DFT results

Calculations on Y6GeAs2Te3 (C2/m, #12) with r2SCAN+rVV10 yield a formation energy of -1.7 eV per atom.

Calculations on CoNiSb6 (C2/m, #12) with r2SCAN meta-GGA yield a cell volume per atom of 24 Å³ per atom.

Calculations on TlFe(SeO4)2 (R-3) with HSE06 hybrid DFT yield a calculated minimum direct band gap of 3.28 eV and a calculated band gap with SOC of 3.24 eV.

Calculations on the (001) surface of Na2MnP2O7 (P-1) (ending in NaO over P, from the bulk band edges) with HSE06 hybrid DFT yield a valence band maximum below the vacuum level of 5.1 eV.

With r2SCAN meta-GGA, we obtain for BaSr4Al9 (R-3m, #166) a (ρλ)_max (worst transport axis) of 68.3 ×10⁻¹⁶ Ω m².

With r2SCAN+rVV10 shifted to the HSE06 gap, we obtain for NaScPuBr6 (P-31c) a refractive index perpendicular to the c axis at 589 nm of 1.47 and a RI at 589 nm (along c) of 1.93.

Calculations on MgTi3N (Pm-3m, #221) with r2SCAN meta-GGA yield an ε1 at 633 nm of 5.2 and an imaginary part of the dielectric function at 633 nm of 24.

Calculations on electrons in the conduction band of cubic zirconium oxysulfide with HSE06 + spin-orbit coupling yield a maximum S²σ/τ at 300 K of 19 ×10¹⁰ W/(m K² s), a maximum S²σ/τ at 600 K of 42 ×10¹⁰ W/(m K² s) and a maximum S²σ/τ at 900 K of 61 ×10¹⁰ W/(m K² s).

Calculations on Mn2FePb3 (Cmmm) with MGGAC yield a magnetic moment per atom of 1.5 μ_B/atom.

Calculations on Hf3Ir2Zn (Cmmm, #65) with r2SCAN meta-GGA yield a C11 of 259 GPa, a C12 of 111 GPa, a C13 of 155 GPa, a C22 of 278 GPa, a C23 of 163 GPa and a C33 of 250 GPa.

With r2SCAN+rVV10, we obtain for C6H8MnN2O4S (Cmcm) a magnetic moment per atom of 0.0 μ_B/atom.

Calculations on Rb2NiO2 (I4/mmm, #139) with r2SCAN+U yield a mean Ni spin magnetic moment including the spin polarization it induces of 2 μ_B.

With r2SCAN meta-GGA, we obtain for Co14NiPd (Amm2) a formation energy of 0.0 eV per atom.

Calculations on V6Cr5Rh (Immm, #71) with r2SCAN meta-GGA yield a relative change in magnetic moment per unit volumetric strain, (dM/M)/(dV/V) of 4.64.

With linear response in r2SCAN, we obtain for Mg4B4O (P-3m1, #164) (spin-orbit: if heavy) an electron-phonon coupling constant of 0.61.

With r2SCAN meta-GGA, we obtain for Ba2Sr2InGa3Al4 (I4mm, #107) (sheared by +1.5% between the [110] and [001] axes) a lowest zone-center optical phonon frequency (negative if imaginary) of 65.93 cm^-1.